r²SCAN gives Li$_{2}$Ba$_{2}$Pb$_{7}$(P$_{4}$O$_{13}$)$_{2}$(P$_{2}$O$_{7}$)$_{2}$ (No. 2) a ΔE$_{f}$ of -2.35 eV/atom.
r2SCAN with HSE06 band edges predicts that a Si-on-Mg antisite defect in olivine-type Mg$_{2}$SiS$_{4}$ (No. 62) (Wyck. 4a, frac. coords. 0 0 0) has a PL FWHM (300 K, electron capture, initial charge +1) of 0.48 eV.